Calculated properties

LiGdCu$_{2}$P$_{2}$ (P-3m1); r²SCAN; plasma frequency 1.75 eV; rms Fermi velocity 6.08 ×10⁵ m/s; resistivity times mean free path 105 ×10⁻¹⁶ Ω m²; lowest plasma frequency 1.66 eV; highest plasma frequency 1.91 eV; resistivity times mean free path along best axis 92.1 ×10⁻¹⁶ Ω m²
CaNi$_{6}$Sn$_{6}$ (Immm); r²SCAN; plasma frequency 3.14 eV; rms Fermi velocity 3.17 ×10⁵ m/s; resistivity times mean free path 17.2 ×10⁻¹⁶ Ω m²; lowest plasma frequency 2.50 eV; highest plasma frequency 3.91 eV; resistivity times mean free path along best axis 11.9 ×10⁻¹⁶ Ω m²